Crystal & Space group & Theory & Net magnetic moment [μB per formula unit] \\
\hline
tetragonal Mn$_5$CdS & P4/mmm & LDA & 0.00 \\